## Ni6InSb (P-6m2)
r²SCAN-L results
volume of the conventional unit cell: 102.3 Å³
number of atoms in the cell: 8

## monoclinic Mg2CdZnO4 (Cm, #8)
HSE results
unit cell volume (16 atoms): 206.3 Å³

## rhombohedral V2GeO (R3m, #160)
r²SCAN-L results
cell volume V (hexagonal axes): 137.8 Å³
number of atoms in the cell: 12
volume per atom: 11.49 Å³

## rhombohedral CsSbTe2 (R3m, #160)
GGA-PBEsol results
unit cell volume (hexagonal axes): 458.7 Å³
number of formula units Z: 3

## Mg6GaGe2 (Immm)
r²SCAN results
volume of the unit cell (18 atoms): 392.8 Å³
volume per atom: 21.82 Å³

## monoclinic In2Ag3Sn2 (C2/m, #12)
GGA-PBE results
unit cell volume (Z = 2): 317.6 Å³
volume per atom: 22.69 Å³

## LiTlTi4(PO4)6 (R-3)
HSE results
conventional cell volume (hexagonal axes, Z = 3): 1380 Å³
volume per atom: 12.78 Å³

## monoclinic Rb3AuTe (P2_1/m, #11)
r²SCAN+rVV10 results
volume of the unit cell: 408.2 Å³
number of formula units Z: 2

## CaAlTaO5 (C2/c)
r²SCANh results
unit cell volume (32 atoms): 400.6 Å³

## monoclinic IrOF2 (C2/c, #15)
r²SCAN results
cell volume V: 187.8 Å³
number of atoms in the cell: 16

## orthorhombic CuBeAlO4 (Pnma, #62)
r²SCAN+U results
conventional cell volume (Z = 4): 237.2 Å³
volume per atom: 8.470 Å³

## tetragonal Ag2MgSiTe4 (I-4, #82)
r²SCAN results
conventional cell volume: 500.3 Å³
number of atoms in the cell: 16